HgMn3Te4 (space group P-3m1) / DFT-PBEsol (remark: another spin order may be lower) / total magnetic moment: 10.49 μB per formula unit